Computed values

Formula & Symmetry & Case & Functional & Remark & Result \\
\hline
Ti₂Zr & Cmcm & - & DFT (r2SCAN) & - & bulk modulus B 90 GPa \\
Gd₂SiI₂ & P3̄m1 & - & r2SCAN+rVV10 & - & number of 5d electrons per gadolinium atom in filled states 2.0; number of 4f electrons per gadolinium atom in filled states 7.0; Gd 4f-band center vs. VBM (occupied states) -5.18 eV; number of 3p electrons per silicon atom in filled states 3.3; Si 3p-band center vs. VBM (occupied states) -0.99 eV; number of 5p electrons per iodine atom in filled states 5.2 \\
YPt2Si & Pnma & - & DFT (r2SCAN) & - & mean imaginary part of the interband dielectric function from 800 to 2500 nm 24 \\
Sr₂₀Ti₂₀O₆₀ glass (at.%) & - & Cu at an interstitial site & hybrid DFT (HSE06) & this method missed its lab check; a learned potential made the glass & std. dev. over sites, vertical level vs. VBM, +3 → +2 0.23 eV; std. dev. over sites, vertical level vs. VBM, +2 → +1 0.55 eV; std. dev. over sites, vertical level vs. VBM, +1 → +2 0.34 eV \\
topaz-type Al₂GeO₄F₂ & - & - & DFT (r2SCAN) & - & elastic modulus c11 297 GPa; elastic modulus c12 74.2 GPa; elastic modulus c13 110 GPa; elastic modulus c22 270 GPa; elastic modulus c23 74.8 GPa; elastic modulus c33 230 GPa \\
Nb4Ga2CN & P-3m1 & - & DFT (r2SCAN) & metallic, and in good metals electrons carry most of the heat & Pugh's ratio B/G 2.06; P-wave velocity VP 6.43 km s⁻¹; transverse sound velocity 3.49 km s⁻¹; vm 3.89 km s⁻¹; ΘD 479 K; κL,min 1.3 W m⁻¹ K⁻¹ \\
Tl(0001) coating on AlF₃(011̄2) (rhombohedral trifluoride type) & - & - & r2SCAN+rVV10 & - & interface spacing 2.44 Å \\
Sc₂SSeH₂ & P3̄m1 & - & MACE-MPA-0+D3(BJ) (machine-learned potential) & - & bulk modulus B 107 GPa \\